r2SCAN+rVV10 predicts that P2/c ZnWO4(010) on I-42d CuInS2(101) has a work of separation of 0.493 J/m², a shortest distance across of 2.04 Å and an interface dipole of 0.0917 eV. r2SCAN+rVV10 gives I4/mcm CuAl2(101) on P63/mmc Tl(0001) a work of separation of 1.31 J/m², a shortest distance across of 2.71 Å and a contact potential of 0.91 eV. r2SCAN+rVV10 gives Cu(001) on V-ended SrVO3(001) (cubic perovskite structure) a work of separation of 1.36 J/m², a work of adhesion (at most twice the metal's surface energy) of 1.36 J/m², a contact angle of 109 degrees and a spacing of 2.10 Å. r2SCAN+rVV10 predicts that R-3 CaPdF6(01-12) on P6322 BaAl2O4(10-10) has a work of separation of 1.24 J/m², a shortest distance across of 1.75 Å and an interface dipole of 1.17 eV. r2SCAN+rVV10 gives an IrO2(100)/hexagonal MoTe2(0001) junction (remark: this method failed a lab check: work of separation) a work of separation of 0.605 J/m². r2SCAN+rVV10 predicts that a MgMoN2(0001)/TiO2(101) [I4_1/amd] junction has a work of separation of 2.01 J/m² and a shortest distance across of 1.94 Å. r2SCAN+rVV10 predicts that an AlP(110)/CuInS2(110) junction has a work of separation of 1.84 J/m², a shortest distance across of 2.25 Å and an interface dipole of 0.09 eV. r2SCAN+rVV10 gives an AlInAs2(112) [zincblende (110)]/InSb(110) junction a work of separation of 0.63 J/m², a shortest distance across of 2.65 Å and an interface dipole of 0.23 eV. r2SCAN+rVV10 gives a CuBSe2(101)/GeS(001) junction a work of separation of 0.530 J/m², a shortest distance across of 2.23 Å and an interface dipole of 0.0313 eV. r2SCAN+rVV10 gives a ZnAs2(100)/ZnSe(100) junction a work of separation of 0.55 J/m², a shortest distance across of 2.41 Å and an interface dipole of -0.67 eV. r2SCAN+rVV10 predicts that In(101) on HfO2(101) (tetragonal zirconia structure) (remark: this method failed a lab check: a work of adhesion's change between two substrates) has a work of separation of 0.54 J/m², a work of adhesion (at most twice the metal's surface energy) of 0.54 J/m² and a contact angle of 88 degrees.